Simulation summary

Crystal & Symmetry & System & Functional & Remark & Result \\
\hline
InNbO$_{6}$Sr$_{2}$ & P2$_{1}$/c & conduction electrons & r2SCAN + spin-orbit coupling & - & maximum PF/τ at 300 K 10 ×10¹⁰ W/(m K² s); maximum PF/τ at 600 K 17 ×10¹⁰ W/(m K² s); maximum PF/τ at 900 K 18 ×10¹⁰ W/(m K² s) \\
Li3PoO3(OH) & P21/m & - & r2SCAN+rVV10 & - & V/N 11.1 A^3/atom \\
GeHfPZr & R3m & - & PET-OMat-S (machine-learned potential) & - & formation energy per atom -0.95 eV atom⁻¹ \\
Cs3PrDy2S6 & C2/m & - & r2SCAN+rVV10 & - & V/N 29.5 A^3/atom \\
As$_{4}$K$_{8}$Ti & Fd-3m & calculated at 300 K & r2SCAN+rVV10 & - & cubic anharmonicity of the forces at classical thermal amplitudes as a percentage of the harmonic term 23; four-phonon percentage of the total scattering rate of heat-carrying phonons 9; percentage of κ$_{lat}$ carried by phonon coherences 22 \\
Nb$_{2}$P$_{4}$WZr & Pmm2 & - & r2SCAN+SOC & - & mean density of states in a window of roughly ±0.2 eV centred on E$_{F}$ 0.366 states/eV per atom \\
Au7Co & Fm-3m & - & HSE & not the ground state & calculated band-gap energy 0.00 eV \\
In$_{2}$Pd$_{8}$Sb & C2/m & - & r²SCAN & - & free-carrier plasma energy without interband screening 5.58 eV; smallest eigenvalue of the unscreened plasma frequency tensor 5.39 eV; plasmonic figure of merit −ε′/ε″ at 633 nm 0.46; opaque-surface solar absorptance α$_{sol}$ 35 %; visible light transmittance of a 10 nm film 34 %; hyperbolic window width 0.00 eV \\
CsRbO2Cl & Cm & - & GGA-PBEsol & - & lowest optical phonon frequency at Γ (imaginary shown as negative) 38.26 cm⁻¹ \\
AsCsNaRb & P6$_{3}$mc & - & r2SCAN + spin-orbit coupling & - & energy separation of the spin-split valence bands 0.00 meV; spin splitting of the conduction band 0.00 meV \\
chalcopyrite As$_{2}$BeGe & - & - & r²SCAN & - & mean static relative permittivity ε$_{s}$ 12.2; mean energy ⟨ħω⟩ of the polar phonon modes 36 meV; average phonon energy 33 meV \\
Al$_{2}$S$_{8}$Zn$_{5}$ & I-4m2 & - & r2SCAN+rVV10 & - & G-modulus 34 GPa; Young's modulus 88 GPa \\
Ba$_{5}$SSe$_{4}$ & Immm & $\mathrm{N_{Se}}$ defect, on the 4j site with fractional coordinates 0.5, 0, 0.1 & r2SCAN+rVV10 with HSE06 band edges & - & spectral width of the emission at T = 300 K (h⁺ capture, initial q = -1) 0.42 eV \\
cubic InP(111)B with a trigonal CaMg$_{2}$As$_{2}$(0001) overlayer, fit 2 & - & - & r2SCAN+rVV10 with HSE06 band edges & - & valence band offset E$_{v}$(film) − E$_{v}$(substrate) 0.479 eV; conduction band offset E$_{c}$(film) − E$_{c}$(substrate) 0.940 eV \\
Au$_{6}$In$_{2}$SbSn & Pmm2 & - & GGA-PBEsol & - & V/N 21.5 A^3/atom \\
Mo6Fe11C5 & C2/m & - & r²SCAN & - & net magnetic moment μ 1.29 μB per atom \\
GeIn$_{3}$La$_{3}$Rh$_{2}$ & P-62m & - & r²SCAN & - & interband contribution to ε$_{2}$ at 3 eV 17; interband contribution to ε$_{2}$ at 5 eV 7.5 \\
Cu$_{2}$S$_{2}$Se$_{2}$SiZn & C2 & - & r²SCAN & - & average QTAIM charge of Cu 0.48 e; average QTAIM charge of Zn 0.90 e; average QTAIM charge of Si 2.37 e; average QTAIM charge of Se -0.96 e; average QTAIM charge of S -1.15 e \\
FeRh$_{7}$ & Fm-3m & - & r²SCAN & - & formation energy per atom -0.07 eV atom⁻¹ \\
C$_{15}$Mn$_{5}$Sc$_{12}$ & P-62m & - & r²SCAN & - & density of electronic states at ε$_{F}$ 0.38 per eV per atom \\
zinc-blende ZnS & F-43m & Al on Zn's site next to a vacancy of Zn & HSE & the host may rearrange around Al_Zn–v_Zn(+1); shallow levels aren't counted & maximum stable charge 1 e \\
Cu$_{2}$O$_{6}$RhTe & P-1 & - & HSE & - & calculated minimum direct energy gap 1.47 eV; calculated band gap in the presence of spin-orbit coupling 1.47 eV \\
CMnNa$_{2}$O$_{7}$P & P2$_{1}$/m & - & r2SCAN+U & - & conduction-band density-of-states effective mass 3.1 mₑ; 300 K effective density of conduction-band states N$_{C}$ 1.4e+20 cm⁻³; spacing of the two lowest conduction bands in the spin channel of the CBM 0.19 eV; energy separation to the opposite-spin conduction band minimum 2.49 eV; valence-band hole effective mass 4.2 mₑ; density of states effective mass of holes 5.9 mₑ \\
Ni4V2O9 & P-3c1 & - & r2SCAN+U & - & maximum local magnetic moment 1.66 μB; net magnetization 0.00 T; E(lowest non-FM order) − E(FM) -9 meV per magnetic atom \\